Computed values

r²SCAN+U+rVV10 shifted to the HSE06 gap run on CrI₆K₂Tl (R-3) finished: calculated absorption threshold measured from the band-gap energy = 0.05 eV, E_onset (direct absorption, α = 10/μm) = 1.96 eV, coefficient of direct absorption for 589 nm light = 23 per μm, photovoltaic efficiency limit of a 0.5 μm film from direct optical transitions = 25.7 %
r²SCAN with HSE06 band edges run on Ca₂Ge (Pnma), B incorporated on the Ge sublattice (B_Ge) finished: unpaired electron number in the q = 0 state = 1, unpaired electron number in the q = -1 state = 0.00
SevenNet-l3i5 (machine-learned potential) run on AlPt₅ (C2/m), (110) face, 10.9 Å thick layer finished: surface energy σ = 1.57 J/m²
DFT-r2SCAN run on GaO₃Sc (P6₃cm) finished: bulk modulus = 198 GPa
r²SCAN+U+rVV10 run on Bi₃Ni₄O₁₂Sc (P1), (01-1) face (remark: may be polar) finished: surface energy σ = 1.27 J/m²
r²SCAN+rVV10 run on BaS₅Sn₂ (Pccn) finished: energy spacing of the two uppermost valence bands = 0.00 eV
DFT-r2SCAN run on orthorhombic Fe3B (Pnma), (210) surface finished: E_vac − EF = 3.74 eV
r²SCAN+rVV10 run on CaInLa₂O (P4/mmm) finished: interband imaginary permittivity ε″ at 3 eV = 8.0, interband imaginary permittivity ε″ at 5 eV = 7.6
DFT-r2SCAN run on LaRhCuZn (R3m) finished: bulk modulus = 83 GPa
DFT-HSE06 run on H₃LiS₂ (C2/m) finished: calculated electronic band gap = 5.11 eV
DFT-r2SCAN run on Ge₂MgNiSr (I-4m2) finished: calculated electronic band gap = 0.00 eV
G0W0 from r²SCAN, before the exciton run on CsMg(BF4)3 (R-3) finished: calculated fundamental gap from G0W0 without electron–hole interaction = 13.17 eV
DFT-r2SCAN run on N₂WZn (P6₃mc), 300 K finished: lattice thermal conductivity along the a axis within a single 100 nm grain = 21 W/(m·K), phonon thermal conductivity in the b direction inside one 100 nm grain = 21 W/(m·K), κL along c in a single 100 nm grain = 6.1 W/(m·K)
HSE06 with r²SCAN's spin-orbit shift run on vertical MoₓW₁₋ₓTe₂ (x = 0.25)/MoTe₂ heterostructure of monolayers finished: calculated Eg(MoTe₂) = 1.367 eV, calculated Eg(Mo₀.₂₅W₀.₇₅Te₂) = 1.223 eV
DFT-r2SCAN run on Al₈Cr₄Dy (I4/mmm) finished: mean combined spin moment of each Cr atom and the polarization it induces = 2.97 μB
DD-RSH-CAM run on Hf₂PtS₅Se (P3m1), uniaxial strain ε = -1% along [1-100] finished: calculated electronic band gap = 1.13 eV
DFT-r2SCAN run on InTi₃ (Pm-3n) finished: DOS(EF) = 1.12 per eV per atom
DFT-r2SCAN run on O₆RhY₃ (R-3) finished: occupation n_4d per Y atom = 1.2, occupied Y 4d band center relative to the valence band maximum = -3.82 eV, occupation n_4d per Rh atom = 7.3, occupied Rh 4d band center relative to the valence band maximum = -2.09 eV, occupation n_2p per O atom = 4.9, occupied O 2p band center relative to the valence band maximum = -3.36 eV
DFT-HSE06 run on TiCo3B (Pm-3m) finished: lowest zone-centre optic mode frequency (negative when imaginary) = 156.4 cm⁻¹
r²SCAN+rVV10 shifted to the HSE06 gap run on CrRb₂Se₂ (Ibam) finished: calculated absorption threshold measured from the band-gap energy = 0.00 eV, E_onset (direct absorption, α = 10/μm) = 2.27 eV, coefficient of direct absorption for 589 nm light = 0.00 per μm, photovoltaic efficiency limit of a 0.5 μm film from direct optical transitions = 13.1 %
r²SCAN+U+rVV10 and HSE06 run on Ni(NO3)2·2H2O (P21/c) finished: max. polar LO freq. = 3681 cm⁻¹
DFT-PBEsol run on BaMnO₆Os (P-31c) finished: volume per atom = 14.1 Å3/atom
PET-MAD-S 1.6 (machine-learned potential) run on MgScZr (I4mm) finished: E_form = -0.02 eV/atom
DFT-r2SCAN run on PdRh₂Si (P4/mmm) finished: unscreened intraband plasma energy = 5.93 eV, unscreened plasma energy (minimum over polarisation directions) = 3.69 eV, lowest-energy plasmon = 18.91 eV, localised surface plasmon Q factor (−ε1/ε2) for 633 nm light = 0.48, total solar absorptance of an opaque surface = 34 %, VLT (10 nm film) = 24 %
DFT-r2SCAN run on Sc2TiRh3 (P4/mmm) finished: wavelength at the reflectance minimum = 510 nm, reflectance R(λ_dip) = 37 %
r²SCAN+rVV10 run on a-NbGaOx (Nb:Ga = 55:45) (remark: a learned potential made the glass) finished: ρ = 4.29 g/cm^3
r²SCAN+U shifted to the HSE06 gap run on MnO₁₁Rb₂U₃ (R-3c) finished: ordinary refractive index at 589 nm = 2.25, refractive index nc at 589 nm = 2.22
r²SCAN+U+rVV10 run on Cl₁₂FeMg₅ (C2/m) finished: E above hull = 1 meV per atom, mass density = 2.53 g/cm^3
r²SCAN+rVV10 run on BiCs₂Na (Cmcm) finished: Cs-site Vzz = -5.23 ×10²¹ V/m², cesium electric field gradient (EFG) asymmetry parameter = 0.86, Cs quadrupolar coupling constant CQ (absolute value) = 0.434 MHz, highest nuclear quadrupole resonance frequency of cesium = 0.086 MHz, Na-site Vzz = -3.01 ×10²¹ V/m², sodium electric field gradient (EFG) asymmetry parameter = 0.03
r²SCAN+rVV10 run on K3TiMn2P3S (Cm) finished: net spin moment = 0.00 μB per atom
r²SCAN with HSE06 band edges run on ordered Mg₀.₅Hg₀.₅O (R-3m), vacancy on the Mg sublattice (V_Mg), μi fixed by the host's decomposition phases (remark: further charges may be stable) finished: charge-state -1 formation energy (EF at the VB maximum) = 6.11 eV, charge-state -2 formation energy (EF at the VB maximum) = 7.74 eV
DFT-r2SCAN run on AgCu₃Ge₄Sr₂ (P-4m2) finished: bulk modulus = 77 GPa